Computed values

zinc aluminate spinel, (311) slab by r²SCAN (remark: may be polar) -> surface energy γ 1.96 J m⁻²
columbite titania, (221) slab by r²SCAN -> surface energy γ 1.18 J m⁻² [lab value: TiO2 (rutile, P42/mnm): mean surface energy 2.2 J/m² (anhydrous surface)]
Hf$_2$Mo$_2$C$_3$ in #12, (201) slab by r²SCAN -> surface energy γ 2.34 J m⁻²
RuPtNi$_2$Al$_4$ in #99, (110) slab, d$_{slab}$ = 6.4 Å by GGA-PBEsol -> surface energy γ 1.79 J m⁻²
Ni$_6$GeO$_8$ in #225, (311) slab by r²SCAN+U (remark: may be polar) -> surface energy γ 1.84 J m⁻²
La4AuIn12 in Im-3m, (111) surface by r²SCAN -> surface energy γ 0.78 J m⁻²
Fe$_5$Pd$_7$ in #123, (111) slab by r²SCAN -> surface energy γ 1.89 J m⁻²
Ta$_4$CN$_3$ in #187, (11$\bar{2}$0) slab by r²SCAN -> surface energy γ 2.88 J m⁻²
epsilon-Ag$_3$Sn, (021) slab by GGA-PBEsol -> surface energy γ 0.78 J m⁻²
Sn2As3P in Cm, (010) surface by r²SCAN (remark: perhaps lowered by a distortion) -> surface energy γ 0.53 J m⁻²
CsTeSe$_3$ in #14, (001) slab by r²SCAN+rVV10 -> surface energy γ 0.27 J m⁻²
Cs2Te2S in Cc, (10-1) surface by r²SCAN+rVV10 -> surface energy γ 0.29 J m⁻²